{"formula": "Bi2CoCrO6", "sg": "R3", "xc": "r2SCAN", "volume of the conventional unit cell (hexagonal axes, Z = 3) [Å³]": 345.0}
{"formula": "NaMgF3", "sg": "Pm-3m", "xc": "PBE", "volume of the conventional unit cell (5 atoms) [Å³]": 61.37}